Computed values

Task: estimate the r2SCAN result for a (010)-oriented NaAgMoO4 surface (Imma).
Answer: surface formation energy 0.46 J/m2

Task: estimate the r2SCAN result for a (001)-oriented KSmF4 surface (Pnma) (outermost layer K, subsurface F).
Answer: surface formation energy 0.46 J/m2

Q: What does r2SCAN give for the (110) surface of orthorhombic ZnGeN2 (Pna21) (remark: may be polar)?
A: The surface formation energy is 1.95 J/m2.

Q: What does r2SCAN give for a (30-31)-oriented Ti7Al surface (P-6m2)?
A: The surface formation energy is 2.13 J/m2.

Task: estimate the r2SCAN result for a (111)-oriented Li2Fe2Ru2O9 surface (Pbcn) (remark: perhaps lowered by a distortion).
Answer: surface formation energy 1.23 J/m2

Q: What does r2SCAN+rVV10 give for a (001)-oriented ordered In1.5Al0.5TiSe5 surface (Cm)?
A: The surface formation energy is 0.32 J/m2.

Task: estimate the r2SCAN result for a (01-18)-oriented CuZnS2 surface (R3m).
Answer: surface formation energy 0.54 J/m2

Task: estimate the r2SCAN result for the (103) surface of NiTi2Te4 (C2/m).
Answer: surface formation energy 0.29 J/m2

Q: What does r2SCAN+rVV10 give for the (110) surface of C6H2Cl4InN2S4 (Cmcm) (ending in Cl (out of N2H2Cl) over 2 Cl (out of S2Cl2), In, 2 S (out of S2Cl2), N2H2 (out of N2H2Cl) and C4Cl)?
A: The surface formation energy is 0.26 J/m2.

Task: estimate the r2SCAN result for a (010)-oriented Cu8O11 surface (Fdd2).
Answer: surface formation energy 1.60 J/m2

Task: estimate the OFR2 result for a (010)-oriented IrGaGe2 surface (Cmcm) (12.8 Å slab) (remark: doubtful: it includes the strain energy of another functional's geometry).
Answer: surface formation energy 0.93 J/m2

Q: What does r2SCAN+rVV10 give for the (100) surface of CaZnSn2As4 (I-4)?
A: The surface formation energy is 0.57 J/m2.

Task: estimate the HISS result for a (101)-oriented Hf5Ru4Co surface (P4/mmm) (12.5 Å slab) (remark: doubtful: it includes the strain energy of another functional's geometry).
Answer: surface formation energy 2.93 J/m2

Q: What does r2SCAN+SOC give for a (100)-oriented LaCuZnGa2 surface (I-4m2) (8.5 Å slab)?
A: The surface formation energy is 1.34 J/m2.

Task: estimate the r2SCAN result for the (011) surface of Li2W2O7 (P-1).
Answer: surface formation energy 0.38 J/m2

Task: estimate the r2SCAN result for a (010)-oriented CsKTiO3 surface (C2/c).
Answer: surface formation energy 0.40 J/m2

Task: estimate the r2SCAN result for a (203)-oriented KPtGa6 surface (P4/nmm).
Answer: surface formation energy 0.77 J/m2

Task: estimate the r2SCAN+U result for the (100) surface of BiNiO(AsO4) (P-1).
Answer: surface formation energy 0.53 J/m2

Q: What does r2SCAN give for a (0001)-oriented MgPdWO6 surface (P312)?
A: The surface formation energy is 0.72 J/m2.

Task: estimate the r2SCAN result for a (101)-oriented Cu2InBSe4 surface (I-4).
Answer: surface formation energy 0.31 J/m2

Task: estimate the r2SCAN result for a (211)-oriented B2 HfPt surface (remark: perhaps lowered by a distortion).
Answer: surface formation energy 1.37 J/m2

Task: estimate the r2SCAN result for the (10-12) surface of HfZrB4 (P6/mmm).
Answer: surface formation energy 3.02 J/m2

Q: What does r2SCAN give for a (201)-oriented VMn7Co4Zn2Ga2 surface (P-42m)?
A: The surface formation energy is 2.06 J/m2.

Q: What does r2SCAN+D3(BJ)-ATM give for a (100)-oriented In3NP2 surface (Imm2) (7.9 Å slab)?
A: The surface formation energy is 0.86 J/m2.

Task: estimate the r2SCAN result for a (001)-oriented orthorhombic Ca2Si surface (outermost layer Ca, subsurface Si).
Answer: surface formation energy 0.74 J/m2

Task: estimate the r2SCAN+U+rVV10 result for a (31-1)-oriented C6H12CaMnO12 surface (C2/c) (outermost layer H (out of CH4O), subsurface H, HO (out of HO2), half a plane of H2O2, O (out of HO2), CH3O (out of CH4O) and O).
Answer: surface formation energy 0.32 J/m2

Task: estimate the r2SCAN result for a (010)-oriented Sr5Mo2N7 surface (P-1) (outermost layer Sr, subsurface N and N).
Answer: surface formation energy 0.91 J/m2

Q: What does r2SCAN give for a (11-1)-oriented GaRuO4 surface (P2_1/c) (outermost layer O, subsurface GaRuO2)?
A: The surface formation energy is 1.05 J/m2.

Q: What does r2SCAN+rVV10 give for the (041) surface of CsNdHgTe3 (Cmcm)?
A: The surface formation energy is 0.37 J/m2.

Q: What does r2SCAN give for the (001) surface of parawollastonite (CaSiO3) (P21/c) (ending in O over Ca and SiO)?
A: The surface formation energy is 0.79 J/m2.

Task: estimate the r2SCAN result for a (11-23)-oriented Mn2Ni3Ga surface (P6_3/mmc).
Answer: surface formation energy 1.98 J/m2

Task: estimate the r2SCAN+rVV10 result for a (21-30)-oriented Sc2RuAl3 surface (P6_3/mmc).
Answer: surface formation energy 1.80 J/m2